Simulation summary

Compound; Space group; Method; Result
WSi3C4; Amm2; HSE12s; cell volume (16 atoms) 175.3 Å³
YLu3Ni16Cd4; P-43m, no. 215; MACE-MPA-0 (machine-learned potential); "volume of the unit cell 342.7 Å³; number of formula units Z 1"
Ni2Cu; P2/m, no. 10; PBEsol; "unit cell volume (6 atoms) 63.95 Å³; volume per atom 10.66 Å³"
MgCdHgS3; P3m1, no. 156; PBEsol; unit cell volume (Z = 1) 145.5 Å³
InGa2P2As; Imm2; PET-MAD-S 1.6 (machine-learned potential); "unit-cell volume 273.7 Å³; number of atoms in the cell 12"
ScIrCoIn; F-43m, no. 216; r2SCAN; "unit cell volume 251.5 Å³; number of atoms in the cell 16; volume per atom 15.72 Å³"
Na2Mg2CO; R3m, no. 160; PBEsol; volume of the unit cell (hexagonal axes, Z = 3) 276.7 Å³
LiBe3Al2; P63/mmc, no. 194; PBEsol; unit cell volume (12 atoms) 137.3 Å³
TaMoGe2Si2; C2/m, no. 12; MACE-MPA-0 (machine-learned potential); unit-cell volume (12 atoms) 179.8 Å³
Cd3S2Se; C2, no. 5; PBE+D4; conventional cell volume (Z = 2) 264.0 Å³
CdMg3Te4; Pmm2, no. 25; SevenNet-0 (machine-learned potential); "conventional cell volume 279.3 Å³; number of atoms in the cell 8"
WNi3Pt; Cm, no. 8; PET-OMat-S (machine-learned potential); "unit cell volume 127.1 Å³; number of formula units Z 2"
TlErS2; P63/mmc, no. 194; PET-OMat-S (machine-learned potential); unit cell volume (8 atoms) 207.9 Å³
CaMgNi3O8; Cm; HSE06; "unit cell volume 268.1 Å³; number of formula units Z 2; volume per atom 10.31 Å³"
HfTaC2; R-3m, no. 166; r2SCAN; "volume of the unit cell (hexagonal axes) 140.6 Å³; number of atoms in the cell 12"
HfPtCu4; F-43m, no. 216; r2SCAN; "volume of the conventional unit cell 317.7 Å³; number of atoms in the cell 24; volume per atom 13.24 Å³"